Crystal; Space group; System; Functional; Remark; Result; measured
MgMnPt2; Cmmm; -; DFT (r2SCAN); -; "density 12.78 g/cm³; mean distance to the nearest neighbour 2.707 Å; mean distance from Mn to its 12 nearest neighbours 2.783 Å"; -
(101)-oriented As4Te4 surface; P2_1/c, monoclinic; -; r²SCAN+rVV10; -; surface energy 0.22 J/m2; -
(100)-oriented AgAl3 surface; P4/nmm, tetragonal; t_film = 10.1 Å; r²SCAN+D4; -; work function 4.21 eV; -
P21/c Bi2O3(11-1) on P-3m1 MgBr2(0001); -; -; r²SCAN+rVV10; -; "work of separation 0.23 J/m²; shortest distance across 3.42 Å; interface dipole 0.13 eV"; -
Si1−xGex (x = 0.03125)/Ge heterojunction, pseudomorphic on Si0.96875Ge0.03125(110); -; -; HSE06 + SOC; -; "electron barrier from the first layer into the second 0.156 eV; hole barrier from the first layer into the second -1.06 eV; theoretical first layer's gap 1.11 eV; theoretical second layer's gap 0.209 eV"; -
O5Pb3Ti; P2_1, monoclinic; -; DFT (r2SCAN); signs depend on the cell's orientation; "piezoelectric strain coefficient (d14) -2.1 pC/N; piezoelectric strain coefficient (d16) -4.8 pC/N; piezoelectric strain coefficient (d21) -0.2 pC/N; piezoelectric strain coefficient (d22) -4.7 pC/N; piezoelectric strain coefficient (d23) 0.6 pC/N; piezoelectric strain coefficient (d25) 2.6 pC/N"; -
AuC2GeTi4; P-6m2, hexagonal; -; DFT (r2SCAN); -; "absorption of a small sphere in water (400 to 700 nm) 14 μm²/μm³; absorption of a small sphere in water (700 to 1350 nm) 5.3 μm²/μm³"; -
C8TaTi7; Fm-3m, cubic; -; DFT (r2SCAN); -; bulk modulus 273 GPa; -
alpha-GeSe; Pnma; -1% biaxial strain in the (001) plane; hybrid DFT (HSE06); -; theoretical band gap 1.34 eV; unstrained GeSe (orthorhombic, Pnma): band gap 1.16 eV
KO5SnV; C2/c, monoclinic; -; hybrid DFT (HSE06); -; theoretical band gap 3.81 eV; -
Al2N7Sc2Y3; I4/mmm, tetragonal; -; DFT-PBEsol; -; formation energy -1.53 eV/atom; -
FeBO3(10-11) grown on BeF2(10-10); -; -; r²SCAN+rVV10 with HSE06 band edges; -; "valence offset (film less substrate) 3.21 eV; conduction offset (film less substrate) -4.13 eV"; -
NaLiZnS2; P3m1; -; DFT (r2SCAN); -; electron effective mass 0.25 m_e; -
(10-10)-oriented Al3Hf3IrSi2 surface; P-62m, hexagonal; t_film = 11.3 Å; PET-OMat-S (machine-learned potential); -; surface energy 1.56 J/m2; -
1T-S2Zr; P-3m1, trigonal; point defect Sc(Zr), in the growth environment that most promotes this defect; r²SCAN+rVV10 with HSE06 band edges; -; formation energy with Fermi level in mid gap 0.55 eV; -
Cd3S2Te; Fdd2, orthorhombic; -; r²SCAN+rVV10; -; "density 5.25 g/cm³; energy above competing phases 23 meV/atom; cohesive energy 2.78 eV/atom"; -
Bi2CrInO6; P2_1/c, monoclinic; -; r²SCAN+U and HSE06; -; highest polar longitudinal frequency 621 cm-1; -
F2Fe; Pbcn, orthorhombic; -; r²SCAN+U; -; "energy above hull 24 meV/atom; density 4.25 g/cm³"; F2Fe (rutile, P42/mnm): density 4.28 g/cm³
Nb2W3Mo2; R-3m; neutral W vacancy (next to 1 Mo, 3 Nb and 4 W), 28-atom cell, from the pure elements; hybrid DFT (HSE06); doubtful: it includes the strain energy of another functional's geometry; formation energy 4.90 eV; -
Pb(111) in contact with Sr2TiO4(001); -; -; r²SCAN+rVV10; this method failed a lab check: a work of adhesion's change between two substrates; "work of separation 0.550 J/m²; work of adhesion (at most twice the metal's surface energy) 0.552 J/m²; contact angle 79.3 degrees"; -
AgCs2NbSe4; Fddd, orthorhombic; -; r²SCAN+rVV10; -; "gap slope with pressure 1.6 meV/GPa; theoretical gap slope with log volume -0.03 eV; theoretical least direct gap slope with log volume 0.02 eV; hydrostatic bulk modulus 16.7 GPa"; -
NSc2TiZn; P4/mmm, tetragonal; -; PBEsol+DMFT; -; theoretical band gap 0.00 eV; -
BaGaNdO4; P2_12_12_1, orthorhombic; -; DFT (r2SCAN); -; "quadrupole coupling size (Ga) 29.0 MHz; highest NQR line (Ga) 15.7 MHz"; -
SbTaTi; I4/mmm, tetragonal; -; DFT (r2SCAN); -; volume 19.4 Å³/atom; -
ordered In0.25Ga0.75N; Pmn2_1, orthorhombic; -; DFT (r2SCAN); -; bulk modulus 180 GPa; -
Al7Au3Ca; R-3c, rhombohedral; -; DFT (r2SCAN); -; "mean Bader charge (Ca) 1.39 e; mean Bader charge (Au) -3.56 e; mean Bader charge (Al) 1.33 e"; -
Bi2Mn6Ni; P-62m, hexagonal; -1% (10-10) biaxial strain; DFT (r2SCAN); doubtful; magnetic moment 0.05 μB/atom; -
LiRaZr2F11; I4/m; -; DFT (r2SCAN); -; "energy above hull 0.0 meV/atom; cohesive energy 5.62 eV/atom; density 5.33 g/cm³; formation energy with spin-orbit coupling -4.010 eV/atom"; -
FrNa2NbO4; I-42m, tetragonal; -; DFT (r2SCAN); -; "mean Bader basin volume (Fr) 37.0 Å³; mean Bader basin volume (Na) 9.7 Å³; mean Bader basin volume (Nb) 12.0 Å³; mean Bader basin volume (O) 19.9 Å³"; -
Au6CaMg2; Immm, orthorhombic; -; DFT (r2SCAN); -; states at Fermi level with spin-orbit coupling 0.35 per eV per atom; -
BaRh2Sb; R-3m; -; r²SCAN+rVV10; -; "reflectance (450 nm) 45 %; reflectance (550 nm) 44 %; reflectance (633 nm) 51 %; reflectance (650 nm) 53 %"; -
Cl6InNa5; C2/m, monoclinic; -; r²SCAN+rVV10; -; "nearest neighbours (Na–Cl) 2.68 Å; nearest neighbours (In–Cl) 3.04 Å"; -